DFT results

| Compound | Symmetry | Method | Result |
|---|---|---|---|
| Mg2ZnHgSi4As8 | Pm | DFT (r2SCAN) | unit cell volume 374.0 Å³; number of atoms in the cell 16 |
| RbH2ICl8 | P-1 | r2SCAN+rVV10 | unit cell volume 329.9 Å³; number of formula units Z 1; volume per atom 27.49 Å³ |
| titanium vanadium molybdenum nitride (Ti2VMoN2) | Imm2 | hybrid DFT (HSE06) | cell volume V 140.1 Å³; number of atoms in the cell 12 |
| tantalum molybdenum nitride (Ta3MoN2) | P3m1 | r2SCAN+SOC | cell volume V 78.44 Å³; number of atoms in the cell 6; volume per atom 13.07 Å³ |
| cesium scandium carbide (CsSc22C17) | P-1 | DFT (r2SCAN) | cell volume (Z = 1) 626.0 Å³ |
| cesium bismuth telluride (CsBi5Te8) | C2/m | r2SCAN+rVV10 | unit cell volume 1065 Å³; number of formula units Z 2; volume per atom 38.05 Å³ |
| Bi2O2Te | I4/mmm | DFT (PBEsol) | unit cell volume 199.2 Å³; number of atoms in the cell 10 |
| PbBeSiO4 | P1 | DFT (PBE) | cell volume V 92.40 Å³; number of atoms in the cell 7 |
| NdPmO2S | P3m1 | DFT (r2SCAN) | unit cell volume 92.15 Å³; number of atoms in the cell 5; volume per atom 18.43 Å³ |
| Ba8P4SO | C2/m | r2SCAN+D3(BJ)-ATM | unit cell volume 964.7 Å³; number of atoms in the cell 28; volume per atom 34.46 Å³ |
| B2 MnNi | Pm-3m | DFT (r2SCAN) | unit cell volume 24.92 Å³; number of formula units Z 1 |
| LiSr2AsO | P4/mmm | r2SCAN+rVV10 | unit cell volume 105.1 Å³; number of atoms in the cell 5; volume per atom 21.02 Å³ |
| yttrium gallium nitride (YGa4N5) | Immm | PET-OMAD-S (machine-learned potential) | volume of the conventional unit cell (Z = 2) 210.5 Å³ |
| Mg2BVO6 | R3 | DFT (PBEsol) | volume of the unit cell (hexagonal axes) 284.9 Å³; number of atoms in the cell 30 |
| bismuth bromide (BiBr) | Cmcm | r2SCAN+rVV10 | cell volume (8 atoms) 282.2 Å³; volume per atom 35.28 Å³ |
| Al | R-3m | PET-OMat-S (machine-learned potential) | cell volume V (hexagonal axes, 36 atoms) 855.5 Å³ |
| calcium neodymium copper oxide (Ca2Nd2Cu3O8) | I4/mmm | r2SCANh | cell volume V 364.5 Å³; number of atoms in the cell 30 |
| tantalum niobium nitride (Ta2NbN3) | R32 | r2SCAN+D3(BJ)-ATM+SOC | unit cell volume (hexagonal axes) 193.2 Å³; number of atoms in the cell 18 |
| SrGeSeS | Cmc21 | r2SCAN+rVV10 | cell volume V 788.5 Å³; number of formula units Z 8; volume per atom 24.64 Å³ |
| tin silicide (SnSi3) | P-3m1 | SG4 | unit cell volume 184.2 Å³; number of formula units Z 2; volume per atom 23.03 Å³ |
| Ti-Co compound Ti5Co7 | P-3m1 | DFT (PBEsol) | unit cell volume (12 atoms) 147.1 Å³ |
| Zr2CSi | R-3m | DFT (PBEsol) | volume of the conventional unit cell (hexagonal axes, Z = 3) 189.2 Å³ |
| ScAsS | Pnma | DFT (r2SCAN) | unit cell volume (Z = 4) 237.0 Å³ |
| Mo4Se3S5 | Cm | PBE+D3(BJ) | volume of the conventional unit cell (24 atoms) 437.1 Å³ |
| strontium nickel hydride (Sr2NiH5) | Pmn2_1 | DFT (r2SCAN) | unit cell volume (16 atoms) 206.7 Å³; volume per atom 12.92 Å³ |
| Si2CGe | Pmn2_1 | DFT (PBEsol) | conventional cell volume 117.5 Å³; number of atoms in the cell 8 |
| Ti-Mo-Ni-Pt compound Ti8Mo2NiPt | I4/mmm | DFT (PBEsol) | unit cell volume 366.4 Å³; number of formula units Z 2 |
| hcp Ag | P63/mmc | GFN1-xTB (tight binding) | volume of the conventional unit cell 37.83 Å³; number of atoms in the cell 2 |
| Ga12Al4P15N | R3m | r2SCANh | conventional cell volume (hexagonal axes, 96 atoms) 1875 Å³ |
| Ga2AlBP4 | Pm | DFT (r2SCAN) | cell volume V 144.1 Å³; number of formula units Z 1 |
| yttrium zirconium nitride (Y3Zr2N4) | P-3m1 | r2SCAN+rVV10 | volume of the unit cell (Z = 1) 135.9 Å³ |
| L21 TiNi2In | - | DFT-LDA | unit cell volume 214.4 Å³; number of atoms in the cell 16 |